First-principles data

formula; space group; method; isotropic modulus of rigidity [GPa]; polycrystalline elastic modulus E [GPa]; Poisson's ratio of a randomly oriented polycrystal; elastic stiffness coefficient c11 [GPa]; elastic stiffness coefficient c12 [GPa]; elastic stiffness coefficient c13 [GPa]; measured
NaVSi2O6 pyroxene; -; RPBE; 64.5; 161; 0.247; 191; 77.8; 44.9; -
CuSiO3·H2O; R-3; optB86b-vdW; 39.2; 103; 0.313; 147; 69.3; 57.9; -
α-NiS; P6_3/mmc; LDA; 25.2; 72.1; 0.431; 226; 170; 128; -
AlB2-type VB2; P6/mmm; PBE0; 277; 644; 0.161; 766; 138; 122; Young's modulus = 510 GPa
α-As2Te3; C2/m; MS2; 19.4; 45.5; 0.173; 30.5; 7.4; 5.4; -
cubic FeV2O4; Fd-3m; rev-vdW-DF2; 43.6; 121; 0.393; 234; 167; 167; -
ferroelectric NaNO2; -; revTPSS; 11.4; 29.4; 0.283; 27.2; 14.6; 9.9; -
rock-salt KBr; Fm-3m; r2SCAN0; 8.78; 22.3; 0.269; 38.9; 4.7; 4.7; shear modulus = 7.2 GPa (rocksalt), Young's modulus = 27 GPa, Poisson's ratio = 0.272 (rock salt, 293 K, Hill average of single-crystal constants, resonance), C11 = 34.68 GPa (cubic, single crystal, 298 K), C12 = 6 GPa (single crystal, diffuse X-ray scattering)